Calculated properties

Within r2SCAN shifted to the HSE06 gap+SOC, Cs$_2$RbGaBi$_2$ in Ibam, #72 is found to have a calculated onset above band gap of 0.05 eV, an onset of direct absorption at 10 per μm of 1.21 eV, a direct absorption at 589 nm of 24 per μm and an efficiency of an ideal solar cell 0.5 μm thick by direct absorption of 5.8 %.